Computed values

Formula & Symmetry & Theory & Average linear thermal expansion coefficient at 1300 K [ppm/K] \\
\hline
monoclinic gallium orthoniobate & C2/m & r²SCAN & 5.7 \\